First-principles data

Crystal  Symmetry  Theory  Relaxation strain of the exfoliated layer [%]  Repeat distance per layer in the bulk [angstrom]  Shortest interatomic distance between layers [angstrom]
Sc2PTe2  R-3m  r²SCAN+rVV10  -0.6  10.10  3.95
MgAsSe3  R-3  r²SCAN+rVV10  0.0  6.79  3.91
Sr2AuAl  R3m  r²SCAN+rVV10  1.0  7.96  4.61